formula; space group; functional; slowest magnon speed [km/s]
monoclinic KNaFeO3; C2/c, No. 15; r2SCAN; 0.57